Within r²SCAN+rVV10, rhombohedral Ni2 P2 S3 Se3 [R3] is found to have a cell volume V (hexagonal axes) of 598.1 Å³, a number of formula units Z of 3 and a volume per atom of 19.94 Å³.
trigonal Mg4 Nb2 O9 [P3] was studied in r2SCAN, where its cell volume V equals 325.5 Å³ and its number of atoms in the cell equals 30.
Within r2SCAN, tetragonal Al1 Cu2 S4 Sc1 [I-42m] is found to have a cell volume V of 312.6 Å³, a number of atoms in the cell of 16 and a volume per atom of 19.54 Å³.
Ta2AlC MAX phase was studied in r²SCAN, at 300 K with vibrations, where its cell volume V equals 115.0 Å³, its number of formula units Z equals 2 and its volume per atom equals 14.37 Å³.
tetragonal Ir3 Pd1 Ta4 [P4/mmm] was studied in r2SCAN, where its cell volume V equals 127.2 Å³ and its number of atoms in the cell equals 8.
Within r2SCAN, rhombohedral Ac2 Ga1 O6 Rh1 [R-3] is found to have a cell volume V (hexagonal axes, 30 atoms) of 379.8 Å³.
Within r2SCAN, Cd5SSeTe3 [R3m] is found to have a cell volume V (hexagonal axes) of 956.5 Å³, a number of formula units Z of 3 and a volume per atom of 31.88 Å³.
Within r²SCAN+U, monoclinic Ni1 O3 Sr1 [C2/m] is found to have a cell volume V of 239.0 Å³ and a number of atoms in the cell of 20.
Within SevenNet-l3i5 (machine-learned potential), PtNi [R-3m] is found to have a cell volume V (hexagonal axes) of 81.05 Å³ and a number of formula units Z of 3.
NaBiO2 [C2/c] was studied in HSE06, where its cell volume V equals 253.4 Å³ and its number of atoms in the cell equals 16.
Within MACE-MPA-0 (machine-learned potential), tetragonal In1 Na1 O1 [P4222] is found to have a cell volume V of 265.1 Å³, a number of atoms in the cell of 12 and a volume per atom of 22.09 Å³.
tetragonal C2 Fe2 Sm1 [I4/mmm] was studied in PBEsol, where its cell volume V (10 atoms) equals 115.2 Å³.